* palmierite-type Sr3V2O8: DFT (r2SCAN) cell volume V (hexagonal axes, 39 atoms) 548.3 Å³
* ordered CaSn0.5Ge0.5Te2 (P2/m): DFT (r2SCAN) cell volume V (8 atoms) 251.8 Å³
* TiIr2 (Fd-3m): DFT (r2SCAN) cell volume V (24 atoms) 379.8 Å³
* MgCdCl2 (R-3m): optB86b-vdW volume of the unit cell (hexagonal axes) 330.1 Å³, number of formula units Z 3
* RbVOI4 (C2/m): rev-vdW-DF2 (remark: doubtful) unit cell volume 442.4 Å³, number of atoms in the cell 14
* Au2Sn (I4/mmm): MACE-MPA-0 (machine-learned potential) unit cell volume 124.2 Å³, number of formula units Z 2, volume per atom 20.70 Å³
* α′-CoFe: r2SCAN-L conventional cell volume (2 atoms) 22.70 Å³
* tellurite (TeO2): r2SCAN+D4 conventional cell volume (24 atoms) 370.1 Å³, volume per atom 15.42 Å³
* B2 RuAl: PET-OMAD-S (machine-learned potential) unit cell volume 26.31 Å³, number of formula units Z 1, volume per atom 13.15 Å³
* Pd3Bi2S2 (R-3m): DFT (r2SCAN) volume of the unit cell (hexagonal axes) 438.9 Å³, number of atoms in the cell 21
* Na2GeO3 (Cmc21): DFT (r2SCAN) unit cell volume (24 atoms) 328.9 Å³
* CsTl3U2Te6 (C2/m): r2SCAN+rVV10 unit cell volume 913.4 Å³, number of formula units Z 2
* Tl2RuF6 (C2/m): DFT (r2SCAN) unit cell volume (Z = 2) 293.0 Å³
* Hf2Ni2SiGe3 (Pm): hybrid DFT (HSE06) unit-cell volume (8 atoms) 122.6 Å³
* ordered BiSbSe1.5Te1.5 (Pm): PBE+D3(BJ) conventional cell volume (10 atoms) 298.6 Å³
* YCu5Te (P4/mmm): vdW-DF3-opt2 volume of the conventional unit cell (Z = 1) 121.2 Å³
* TeSnO4 (Cmmm): SevenNet-l3i5 (machine-learned potential) cell volume (Z = 2) 164.4 Å³
* Ag8Hg3Ge4MoO16 (C2): DFT (r2SCAN) unit cell volume (64 atoms) 960.6 Å³
* Fr4RbBr5 (Immm): hybrid DFT (HSE06) volume of the conventional unit cell (Z = 2) 1014 Å³
* Ga4PN3 (P-43m): MACE-MPA-0 (machine-learned potential) unit-cell volume 110.5 Å³, number of formula units Z 1, volume per atom 13.81 Å³
* PbBi4Ta2O11Te (Ima2): DFT (r2SCAN) unit cell volume 1195 Å³, number of formula units Z 4
* TlCuHfTe3 (Cmcm): r2SCAN+rVV10 cell volume 665.3 Å³, number of formula units Z 4
* Cs4RbCuO2Te (P4/mmm): PBEsol+U volume of the unit cell 318.9 Å³, number of formula units Z 1, volume per atom 35.44 Å³
* ZrFe2Al (Immm): MACE-MPA-0 (machine-learned potential) cell volume (Z = 2) 113.1 Å³
* TiW2Al9 (Fmmm): DFT-PBEsol unit-cell volume 719.5 Å³, number of atoms in the cell 48
* NiCo (P2/m): PET-OMat-S (machine-learned potential) cell volume 129.5 Å³, number of atoms in the cell 12, volume per atom 10.79 Å³
* Ba4Ni4SiGe7 (Cm): DFT (r2SCAN) cell volume V 691.9 Å³, number of formula units Z 2
* SnSi8C (R3m): GFN1-xTB (tight binding) conventional cell volume (hexagonal axes, Z = 3) 616.5 Å³
* TiFe4In (F-43m): DFT (r2SCAN) (remark: doubtful) conventional cell volume (24 atoms) 330.8 Å³
* In8AlGaP6Sb4 (C2): DFT-PBEsol cell volume 1109 Å³, number of formula units Z 2, volume per atom 27.72 Å³
* TiAuZn2 (F-43m): vdW-DF cell volume V (Z = 4) 260.3 Å³
* HoIn7Sb24S48 (Cm): HSE06+D3 unit-cell volume (Z = 2) 3920 Å³